Calculated properties

## BiIrS2 [R-3m]
r2SCAN results
interband contribution to ε2 at 3 eV: 12
interband contribution to ε2 at 5 eV: 7.1